Simulation summary

When SrMgSi in Pnma is calculated with PET-MAD-S 1.6 (machine-learned potential), the unit-cell volume (Z = 4) is 305.1 Å³ and the volume per atom is 25.42 Å³.

We ran r²SCAN+rVV10 on Cs$_3$TeO$_4$F in P$\bar{4}$3m and found that its unit cell volume (Z = 1) is 229.0 Å³.

We ran MACE-MPA-0 (machine-learned potential) on NaBiZr$_2$O$_6$ in Imm2 and found that its unit cell volume is 278.6 Å³ and its number of formula units Z is 2.

We ran PBEsol on niobium carbide in Pm$\bar{3}$m and found that its unit cell volume (6 atoms) is 81.47 Å³ and its volume per atom is 13.58 Å³.

When SrWN$_3$ in P1 is calculated with r²SCAN+rVV10, the unit-cell volume (Z = 2) is 141.8 Å³.

When strontium metavanadate in C2/m is calculated with PBEsol, the conventional cell volume (18 atoms) is 293.2 Å³.

When ScAl$_5$N$_6$ in P31m is calculated with MACE-MPA-0 (machine-learned potential), the volume of the unit cell is 134.3 Å³, the number of atoms in the cell is 12 and the volume per atom is 11.19 Å³.

We ran WC on WRu in P4/mmm and found that its unit cell volume is 29.26 Å³, its number of atoms in the cell is 2 and its volume per atom is 14.63 Å³.

We ran AM05 on AuNi$_3$ in Pm$\bar{3}$m and found that its unit cell volume is 47.99 Å³ and its number of formula units Z is 1.

We ran PBEsol on KNaMnCl6 in P312 and found that its unit cell volume (Z = 1) is 250.8 Å³.

When silver(II) oxide in P4$_2$/m is calculated with r2SCAN, the volume of the conventional unit cell is 216.5 Å³ and the number of formula units Z is 8.

We ran PBEsol on Ru2Ni3Cu2 in R3m and found that its unit cell volume (hexagonal axes, 21 atoms) is 246.5 Å³.

When Ti$_2$Si$_3$C$_5$ in Imm2 is calculated with r2SCAN, the unit-cell volume (Z = 2) is 227.9 Å³.

When FeBi$_2$ in Pnnm is calculated with MACE-MPA-0 (machine-learned potential) (remark: doubtful: it relaxed to a cell whose proportions differ from the given one's by over 8%), the unit cell volume (Z = 2) is 146.6 Å³.

When CaNbO$_2$F$_3$ in Cc is calculated with r2SCAN, the unit cell volume (Z = 4) is 419.2 Å³ and the volume per atom is 14.97 Å³.

When zinc-blende gallium phosphide in F$\bar{4}$3m is calculated with MS2, the cell volume (Z = 4) is 165.7 Å³.